Computed values

When CaAgSi3 in I4mm is calculated with SevenNet-0 (machine-learned potential) (remark: doubtful: it relaxed to a cell whose proportions differ from the given one's by over 8%), the volume of the unit cell (10 atoms) is 189.5 Å³ and the volume per atom is 18.95 Å³.
When Mg2Te3Zn in P-3m1, #164 is calculated with DFT (r2SCAN), the volume of the conventional unit cell (6 atoms) is 152.4 Å³.
When Mo2Nb2O11 in Cmm2, #35 is calculated with r2SCAN+U, the volume of the conventional unit cell (Z = 2) is 426.6 Å³.
When Ba2MgO3 in C2/c is calculated with r2SCAN+rVV10, the unit cell volume (Z = 8) is 837.6 Å³.
We ran DFT (PBEsol) on Fe5Mo in C2/m, #12 and found that its volume of the conventional unit cell (Z = 2) is 139.7 Å³ and its volume per atom is 11.64 Å³.
We ran PET-OMat-S (machine-learned potential) on N4NbTa3 in Pmm2, #25 and found that its volume of the conventional unit cell is 87.98 Å³ and its number of formula units Z is 1.
We ran DFT (r2SCAN) on Al3CrV4 in Pmmm, #47 and found that its cell volume (Z = 1) is 114.9 Å³.
We ran PET-OMat-S (machine-learned potential) on AlHfNTi2 in Cmcm, #63 and found that its unit cell volume is 298.5 Å³ and its number of atoms in the cell is 20.
When Al in Fm-3m is calculated with revPBE, the volume of the unit cell is 65.48 Å³, the number of atoms in the cell is 4 and the volume per atom is 16.37 Å³.
We ran DFT (r2SCAN) on LaNi9Ta2 in R-3m, #166 and found that its unit-cell volume (hexagonal axes) is 472.7 Å³, its number of atoms in the cell is 36 and its volume per atom is 13.13 Å³.
We ran DFT (PBEsol) on C3Ti2V2 in I4/mmm, #139 and found that its volume of the conventional unit cell is 146.2 Å³ and its number of atoms in the cell is 14.
When MoS8Ti2W in Imm2, #44 is calculated with DFT-LDA, the cell volume is 411.9 Å³, the number of formula units Z is 2 and the volume per atom is 17.16 Å³.